Computed values

NbSi₄Ti (C2/m, #12) by PET-OMat-S (machine-learned potential) -> unit cell volume 354.4 Å³, number of atoms in the cell 24